Calculated properties

CrFe2Ir (I4/mmm) | r2SCAN | colour parameter L*: 80 | CIELAB a*: 2 | b* value: -4 | chroma C*: 5
Ba2SrCaPt (P4/mmm) | r2SCAN | colour parameter L*: 80 | CIELAB a*: -2 | b* value: 35 | chroma C*: 35
TaMn4Ir (F-43m) | r2SCAN | colour parameter L*: 82 | CIELAB a*: 1 | b* value: 4 | chroma C*: 4
Mg2Pt4CuSi3 (P-4m2) | r2SCAN | colour parameter L*: 83 | CIELAB a*: -2 | b* value: 10 | chroma C*: 10
La2PdZn (P2_1/m) | r2SCAN | colour parameter L*: 79 | CIELAB a*: 0.00 | b* value: 13 | chroma C*: 13
Zr5Ge3 (I4/mcm) | r2SCAN | colour parameter L*: 74 | CIELAB a*: 0.00 | b* value: 3 | chroma C*: 3
Sn3Sb8 (R-3m) | r2SCAN+rVV10 | colour parameter L*: 93 | CIELAB a*: 0.00 | b* value: 0.00 | chroma C*: 1
RhZnSn4 (I4/mcm) | r2SCAN | colour parameter L*: 85 | CIELAB a*: -2 | b* value: 2 | chroma C*: 3
PdAsSe3 (P2_1/m) | r2SCAN+rVV10 | colour parameter L*: 79 | CIELAB a*: -1 | b* value: 0.00 | chroma C*: 1
Y3AgGa2 (P-3m1) | r2SCAN | colour parameter L*: 78 | CIELAB a*: 1 | b* value: -1 | chroma C*: 1
Zr6AgTe2 (P-62m) | r2SCAN | colour parameter L*: 78 | CIELAB a*: -1 | b* value: 4 | chroma C*: 4
Ca6Mg2Rh (Fm-3m) | r2SCAN | colour parameter L*: 86 | CIELAB a*: 0.00 | b* value: 11 | chroma C*: 11
ordered CaIn0.5Al0.5 (Fm-3m) | r2SCAN | colour parameter L*: 80 | CIELAB a*: 7 | b* value: -4 | chroma C*: 8
ThNiAl (P-62m) | r2SCAN | colour parameter L*: 80 | CIELAB a*: 4 | b* value: 0.00 | chroma C*: 4
TaNb6Ga (Pm-3) | r2SCAN | colour parameter L*: 83 | CIELAB a*: 0.00 | b* value: 3 | chroma C*: 3
SrCu5Ga2 (Immm) | r2SCAN | colour parameter L*: 89 | CIELAB a*: 1 | b* value: 15 | chroma C*: 15
ZrRuGa (P-62m) | r2SCAN | colour parameter L*: 75 | CIELAB a*: -3 | b* value: -4 | chroma C*: 5
MgPd5Pt2 (Pbam) | r2SCAN | colour parameter L*: 86 | CIELAB a*: 1 | b* value: 3 | chroma C*: 3
Sc6CP2S3 (C2/m) | r2SCAN | colour parameter L*: 63 | CIELAB a*: -5 | b* value: -4 | chroma C*: 6
BaSr3Cu (Pm-3m) | r2SCAN | colour parameter L*: 85 | CIELAB a*: -6 | b* value: 20 | chroma C*: 20
PdCuZnAl (P4mm) | r2SCAN | colour parameter L*: 88 | CIELAB a*: -1 | b* value: 31 | chroma C*: 31
Y2Cu5Zn12 (R-3m) | r2SCAN | colour parameter L*: 81 | CIELAB a*: 7 | b* value: 13 | chroma C*: 15
Y3ZrAl8 (P3m1) | r2SCAN | colour parameter L*: 79 | CIELAB a*: 0.00 | b* value: 1 | chroma C*: 1
TlMo3Te3 (P6_3/m) | r2SCAN+rVV10 | colour parameter L*: 74 | CIELAB a*: 0.00 | b* value: -1 | chroma C*: 1
Rh4Ga3Sn (I4/mmm) | r2SCAN | colour parameter L*: 75 | CIELAB a*: 1 | b* value: 1 | chroma C*: 1
Y2Pd4P3 (I-4m2) | r2SCAN | colour parameter L*: 73 | CIELAB a*: 0.00 | b* value: 3 | chroma C*: 3
Ba4MnPa3O12 (Im-3m) | r2SCAN | colour parameter L*: 44 | CIELAB a*: 0.00 | b* value: -1 | chroma C*: 2
Cu2PdTe4 (Imma) | r2SCAN | colour parameter L*: 82 | CIELAB a*: -5 | b* value: 5 | chroma C*: 7
TmNi2Ge2 (I4/mmm) | r2SCAN | colour parameter L*: 69 | CIELAB a*: 3 | b* value: -1 | chroma C*: 3
Zr6FePd2 (P-62m) | r2SCAN | colour parameter L*: 81 | CIELAB a*: 0.00 | b* value: 4 | chroma C*: 4
Pt5Ag2Zn (I4/mmm) | r2SCAN | colour parameter L*: 85 | CIELAB a*: 0.00 | b* value: 1 | chroma C*: 1
Mg4PdAg (P4/mmm) | r2SCAN | colour parameter L*: 86 | CIELAB a*: -1 | b* value: -2 | chroma C*: 2